{"compound": "Rb3Ag2RhCl9", "space_group": "No. 164", "method": "r2SCAN+rVV10", "volume of the conventional unit cell (15 atoms) [Å³]": 377.7}
{"compound": "ZrCo2P2", "space_group": "No. 69", "method": "r2SCAN", "volume of the conventional unit cell (Z = 4) [Å³]": 252.9}
{"compound": "Ti2CoIrAs2", "space_group": "P-4m2", "method": "MS1", "volume of the conventional unit cell [Å³]": 94.23, "number of formula units Z": 1, "volume per atom [Å³]": 15.71}
{"compound": "Cs2UO4", "space_group": "I4/mmm", "method": "r2SCAN+D3(BJ)-ATM", "volume of the conventional unit cell [Å³]": 286.8, "number of atoms in the cell": 14, "volume per atom [Å³]": 20.49}
{"compound": "PHF2", "space_group": "No. 19", "method": "rev-vdW-DF2", "volume of the conventional unit cell [Å³]": 214.2, "number of atoms in the cell": 16}
{"compound": "AgAuGa4", "space_group": "No. 123", "method": "PBEsol", "volume of the conventional unit cell [Å³]": 113.3, "number of formula units Z": 1}
{"compound": "CaPdCuZn", "space_group": "R3m", "method": "WC", "volume of the conventional unit cell (hexagonal axes) [Å³]": 229.5, "number of formula units Z": 3}
{"compound": "CsCl-type MgO", "method": "r2SCAN", "volume of the conventional unit cell (2 atoms) [Å³]": 18.06, "volume per atom [Å³]": 9.028}
{"compound": "ZnWN2", "space_group": "P63mc", "method": "r2SCAN", "volume of the conventional unit cell (8 atoms) [Å³]": 84.98, "volume per atom [Å³]": 10.62}
{"compound": "AuInSe2", "space_group": "No. 5", "method": "r2SCAN+rVV10", "volume of the conventional unit cell (8 atoms) [Å³]": 210.2, "volume per atom [Å³]": 26.28}
{"compound": "Sr2GaSn", "space_group": "Amm2", "method": "PBEsol", "volume of the conventional unit cell [Å³]": 255.4, "number of formula units Z": 2, "volume per atom [Å³]": 31.93}
{"compound": "RbTl2Fe3O6", "space_group": "No. 4", "method": "r2SCAN+rVV10", "volume of the conventional unit cell [Å³]": 424.8, "number of formula units Z": 2, "volume per atom [Å³]": 17.70}
{"compound": "NaLiMg4GaAlTe8", "space_group": "No. 111", "method": "r2SCAN+rVV10", "volume of the conventional unit cell [Å³]": 522.2, "number of formula units Z": 1}
{"compound": "MnZn3", "space_group": "No. 221", "method": "r2SCAN", "remark": "not the ground state; doubtful", "volume of the conventional unit cell (Z = 1) [Å³]": 55.46}
{"compound": "Ca5ZnIn4", "space_group": "No. 123", "method": "PBEsol", "volume of the conventional unit cell (10 atoms) [Å³]": 265.9}
{"compound": "Sc2PtPd", "space_group": "No. 225", "method": "LDA", "volume of the conventional unit cell [Å³]": 268.9, "number of atoms in the cell": 16, "volume per atom [Å³]": 16.81}